| formula | space group | case | theory | remark | highest-frequency Γ mode without LO–TO splitting [cm-1] |
|---|---|---|---|---|---|
| rhombohedral MgLu2GeO6 | No. 146 | on the lattice of MgIn2GeO6 | r2SCAN | without LO-TO splitting | 697 |
| CdSnSe2 | P4/mmm | - | rVV10 | without LO-TO splitting | 117 |
| trigonal TiSeTe | No. 164 | on the lattice of HfSeTe | r2SCAN+D3(BJ) | without LO-TO splitting | 257 |
| trigonal La6Cu2SiGeSe14 | No. 143 | -2.4% uniaxial strain along [1-100] | PBEsol | without LO-TO splitting | 425 |